First-principles data

With HSE06, we obtain for a Mg dopant on an Al site (MgAl) in triclinic Al2 Ru3 Si3 [P-1] (2i Wyckoff site with reduced coordinates (0.05, 0.64, 0.27)) an acceptor ionization energy (-/0) of 0.00 eV and a (-/0) CTL below the CBM of 0.60 eV. Calculations on tetragonal Al2 In1 N1 P2 [I-4m2] ([001] axis strained uniaxially by -1.5%) with MACE-MPA-0 (machine-learned potential) yield an atomic volume of 18.0 Å³ per atom. With r2SCAN+SOC, we obtain for valence-band holes in monoclinic As3 Ca2 Zn2 [C2/m] (remark: The undoped crystal's own electrons and holes change the coefficient by 10 μV/K or more up to 10¹⁸ per cm³ at 600 K and up to 10¹⁹ at 900 K, and the second set's often at heavier doping and lower temperature too. Those values hang on the gap, and on giving electrons and holes the same relaxation time. r2SCAN usually makes a gap too narrow. HSE06 gives these bands a gap of 0.80 eV) a maximum power factor per unit relaxation time (PF/τ) at 300 K of 8.6 ×10¹⁰ W/(m K² s), a maximum power factor per unit relaxation time (PF/τ) at 600 K of 16 ×10¹⁰ W/(m K² s) and a maximum power factor per unit relaxation time (PF/τ) at 900 K of 23 ×10¹⁰ W/(m K² s). Calculations on rhombohedral Cu2 Mg1 O6 W1 [R3] with PBEsol yield a magnetic moment per atom of 0.20 μB/atom. Calculations on tetragonal Co1 Mo1 Zn1 [I4mm] with r2SCAN yield a plasma energy ħω_p of 4.82 eV, a square root of the mean-square Fermi velocity of 5.55 ×10⁵ m/s, an electrical resistivity times electron MFP of 12.3 ×10⁻¹⁶ Ω m², a lowest free-carrier plasma energy of 2.52 eV, a ħω_p (max) of 5.62 eV and a resistivity scaling figure of merit ρλ for the best axis of 8.97 ×10⁻¹⁶ Ω m². With HSE06, we obtain for triclinic C12H12O3S [P-1] a calculated E_g (direct) of 4.13 eV and a calculated band gap with SOC of 4.09 eV. With r2SCAN+SOC, we obtain for conduction electrons in tetragonal MgIn2Te4 (magnesium indium telluride) [I-4] a maximum power factor per unit relaxation time (PF/τ) at 300 K of 9.4 ×10¹⁰ W/(m K² s), a maximum power factor per unit relaxation time (PF/τ) at 600 K of 32 ×10¹⁰ W/(m K² s) and a maximum power factor per unit relaxation time (PF/τ) at 900 K of 56 ×10¹⁰ W/(m K² s). With r2SCAN, we obtain for monoclinic N6 Pa2 Pu3 Zr1 [C2/m] a magnetic moment per atom of 1.31 μB/atom. With r2SCAN, we obtain for triclinic O14 Rb2 Te2 U3 [P-1] a 4p-projected electron count per Rb site in the occupied bands of 6.0, a VBM-referenced center of mass of the occupied Rb 4p partial DOS of -8.70 eV, a 6d-projected electron count per U site in the occupied bands of 1.7, a VBM-referenced center of mass of the occupied U 6d partial DOS of -3.35 eV, a 5f-projected electron count per U site in the occupied bands of 2.5 and a VBM-referenced center of mass of the occupied U 5f partial DOS of -1.87 eV. With r2SCAN with HSE06 band edges, we obtain for an Y-site vacancy (VY) in monoclinic O4 Y2 Zn1 [C2/m] (4i Wyckoff site with reduced coordinates (0.11, 0, 0.45)) a 0–0 transition energy for electron capture starting from charge state -2 of 2.67 eV, an E_rel (e⁻ capture at q = -2) of 1.16 eV, a mean phonon energy E_ph for capture of an electron by the -2 charge state of 50 meV, a lower limit on the Huang–Rhys factor for electron capture by a center of charge -2 of 23.4, a classical NMP barrier (e⁻ capture, initial charge state -2) of 0.49 eV and a PL peak position for radiative electron capture by the -2 charge state of 1.51 eV. With r2SCAN, we obtain for tetragonal Au1 La1 Pt2 Si1 [P4/nmm] a La-site V_zz of 3.02 ×10²¹ V/m², an asymmetry parameter η of the La EFG tensor of 0.00, a La NQCC (absolute value) of 15.0 MHz, a maximum lanthanum nuclear quadrupole resonance (NQR) frequency of 3.22 MHz, a Si-site V_zz of -1.60 ×10²¹ V/m² and an asymmetry parameter η of the Si EFG tensor of 0.00. Calculations on a Pd interstitial defect (Pd_i) in wurtzite aluminum nitride (growth conditions giving the lowest defect formation energy) with r2SCAN with HSE06 band edges yield a defect formation energy of the +4 charge state for E_F at the valence band edge of 3.08 eV, a defect formation energy of the +3 charge state for E_F at the valence band edge of 3.19 eV, a defect formation energy of the +2 charge state for E_F at the valence band edge of 3.69 eV, a defect formation energy of the +1 charge state for E_F at the valence band edge of 5.21 eV, a defect formation energy of the -1 charge state for E_F at the valence band edge of 12.85 eV and a defect formation energy of the -2 charge state for E_F at the valence band edge of 18.62 eV. Calculations on monoclinic Al2 B1 N1 P2 [Cm] with HSE06 yield an atomic volume of 13.8 Å³ per atom. Calculations on Zr6MnSn2 [P-62m] with r2SCAN yield an atomic volume of 21.5 Å³ per atom. With r2SCAN, we obtain for tetragonal Ir1 Mg2 Pt1 [P4/mmm] a real dielectric function ε_1(633 nm) of -12 and an ε_2 at 633 nm of 16. Calculations on monoclinic C6H8CuIN2 [P2_1/c] with r2SCAN+rVV10 shifted to the HSE06 gap yield a static refractive index n(0) of 1.90, a high-frequency dielectric constant of 3.60, a refractive index at a wavelength of 589 nm of 2.02, a birefringence Δn at long wavelengths of 0.230, a birefringence (λ = 589 nm) of 0.276 and a photon energy at which the direct absorption coefficient reaches 1 μm⁻¹ of 2.32 eV.